DFT results

At the HSE06 level, a (100)-oriented surface of tetraindium triselenide (In4Se3) (No. 58) (top layer In, then In and InSe, from the bulk band edges) shows a surface ionization energy of 4.4 eV.

At the r2SCAN level, a (001)-oriented surface of NaCdAs (No. 62) (8.0 Å film) shows a surface ionization energy of 3.2 eV.

According to r2SCAN, the (112) surface of Li4Sr3Ge2N6 (C2/m) has a surface ionization energy of 3.0 eV.

At the HSE06 level, a (111)-oriented surface of zirconium oxide sulfide (ZrOS) (No. 198) (top layer 3 O, then Zr, from the bulk band edges) shows a surface ionization energy of 6.8 eV.

According to HSE06, a (001)-oriented surface of distrontium stannate (Sr2SnO4) (No. 138) (top layer 2 O, then 2 Sr, from the bulk band edges) has a surface ionization energy of 5.3 eV.

According to r2SCAN, a (331)-oriented surface of antifluorite dilithium selenide (top layer Li, then Se, from the bulk band edges) has a surface ionization energy of 5.3 eV.

At the r2SCAN level, a (001)-oriented surface of Ag5(PO4)Te (No. 129) (top layer Te, then 4 Ag, from the bulk band edges) shows a surface ionization energy of 5.1 eV.

According to r2SCAN, a (110)-oriented surface of BaTeF6 (No. 43) (top layer 2 F (out of 3 F), then a half layer of F, a half layer of Te, BaF, F, F, a half layer of F, F (out of 3 F) and 2 F, from the bulk band edges) has a surface ionization energy of 8.8 eV.

At the HSE06 level, a (010)-oriented surface of Sr5SeS4 (No. 12) (top layer Sr5SeS4, then Sr5SeS4, from the bulk band edges) shows a surface ionization energy of 5.2 eV.

At the HSE06 level, a (001)-oriented surface of LiMgInMo3O12 (No. 2) (top layer 3 O, then In, from the bulk band edges) shows a surface ionization energy of 8.8 eV.

According to r2SCAN, a (111)-oriented surface of La2ZnPdO6 (No. 14) has a surface ionization energy of 6.0 eV.

According to HSE06, the (11-20) surface of MgHfO3 (R3c) (ending in half a plane of O over O, half a plane of O and Mg2Hf2, from the bulk band edges) has a surface ionization energy of 8.3 eV.

At the PBEsol level, the (11-20) surface of Ga3AlPSb3 (P3m1) (10.5 Å film) shows a surface ionization energy of 4.8 eV.

According to r2SCAN, a (110)-oriented surface of LiCuTe (No. 216) has a surface ionization energy of 4.2 eV.

At the r2SCAN level, the (110) surface of Ti2Si2O7 (C2/m) shows a surface ionization energy of 4.5 eV.

According to r²SCAN+rVV10, a (2-1-16)-oriented surface of silicon oxide phosphate (Si5O(PO4)6) (No. 148) has a surface ionization energy of 8.2 eV.

At the HSE06 level, a (001)-oriented surface of C12H12HoNaO12 (No. 20) (top layer 2 H (out of CH2), then O, O, O, C (out of CH2) and H, from the bulk band edges) (remark: 4f levels left out) shows a surface ionization energy of 6.8 eV.

According to HSE06, a (0001)-oriented surface of thallium bismuth ditelluride (TlBiTe2) (No. 166) (top layer a half layer of Tl, then Te, from the bulk band edges) has a surface ionization energy of 4.0 eV.

According to HSE06, the (010) surface of BaSr3Zr4O12 (Pm) (ending in 2 O over 2 Zr, from the bulk band edges) has a surface ionization energy of 6.4 eV.

According to r²SCAN+rVV10, a (20-1)-oriented surface of Cu2Ga2Te3S (No. 5) (top layer Cu, then S, from the bulk band edges) has a surface ionization energy of 5.0 eV.

At the SCAN level, a freestanding sheet of Pt3S2Te2Se2 shows an ionization potential of 5.3 eV.

At the PBEsol level, a (11-20)-oriented surface of CsLaTe2 (No. 166) (9.4 Å film) shows a surface ionization energy of 4.3 eV.

According to BLYP+D3(BJ), Te on the Se site (site 1 of 3) in a sheet of gallium(II) selenide (GaSe) (1 in 18) (remark: doubtful) has an ionization potential of 5.2 eV.

According to r²SCAN+rVV10, a (010)-oriented surface of Sr4Te3Se (No. 13) (top layer Sr2TeSe, then Sr2Te2, from the bulk band edges) has a surface ionization energy of 4.5 eV.

According to HSE06, the (101) surface of Sc(NH3)Br3 (P-1) (ending in H over H and Br, from the bulk band edges) has a surface ionization energy of 7.3 eV.

At the r2SCAN level, the (011) surface of GeB3 (Imma) (ending in 2 B over GeB3, from the bulk band edges) shows a surface ionization energy of 6.2 eV.

According to HISS, a (010)-oriented surface of MgAl2GeO6 (No. 15) (10.2 Å film) has a surface ionization energy of 7.7 eV.

At the r2SCAN level, a (0001)-oriented surface of Al2CS (No. 166) shows a surface ionization energy of 5.8 eV.

According to r²SCAN+U, the (10-1) surface of Co2B2O5 (P-1) (ending in O over Co, from the bulk band edges) has a surface ionization energy of 6.1 eV.

At the HSE06 level, a (110)-oriented surface of CaSnF6 (No. 225) (top layer 2 F, then CaSnF2, from the bulk band edges) shows a surface ionization energy of 11.6 eV.

At the HSE06 level, the (011) surface of CuCrZrS4 (Imma) (ending in half a plane of Cr over Cu, from the bulk band edges) shows a surface ionization energy of 5.2 eV.

According to r²SCAN+rVV10, a (001)-oriented surface of BaBi2O4 (No. 12) (top layer O, then BaBi, from the bulk band edges) has a surface ionization energy of 4.9 eV.